Calculated properties

We ran r²SCAN on monoclinic TeO₂ (tellurium dioxide) (Pc) and found that its conventional cell volume (12 atoms) is 189.7 Å³. We ran rigid-ion Morse (force field) on monoclinic ordered Sn₀.₂₅Si₀.₇₅O₂ (C2/m) and found that its volume of the conventional unit cell is 220.1 Å³ and its number of atoms in the cell is 24. We ran PET-OMAD-S (machine-learned potential) on PbZrO3 (P4mm) and found that its cell volume V (Z = 1) is 71.94 Å³. When MgCu3O4 (P3m1) is calculated with GGA-PBEsol, the unit cell volume is 90.28 Å³ and the number of formula units Z is 1. When cubic AlLiK₂Cl₆ (Fm3̄m) is calculated with r²SCAN, the unit-cell volume is 926.8 Å³ and the number of formula units Z is 4. We ran PET-MAD-S 1.6 (machine-learned potential) on NaSnAs (P63mc) and found that its unit cell volume (6 atoms) is 161.4 Å³. When monoclinic IrRhTi₂As₂ (Pm) is calculated with r²SCAN, the unit cell volume (24 atoms) is 406.3 Å³. We ran r²SCAN on TaPd12Ga3 (P4/mmm) and found that its unit cell volume (16 atoms) is 237.1 Å³. We ran SevenNet-l3i5 (machine-learned potential) on rhombohedral ZrAl₂BaO₆ (R32) and found that its unit-cell volume (hexagonal axes, 30 atoms) is 334.3 Å³. When LaPbSOCl (Pm) is calculated with HSE06, the volume of the unit cell (10 atoms) is 264.2 Å³. When rutile vanadium dioxide (P4₂/mnm) is calculated with MACE-MPA-0 (machine-learned potential), the conventional cell volume is 62.04 Å³, the number of atoms in the cell is 6 and the volume per atom is 10.34 Å³. We ran r²SCAN+SOC on TaMo4N5 (Amm2) and found that its unit cell volume (Z = 2) is 204.3 Å³.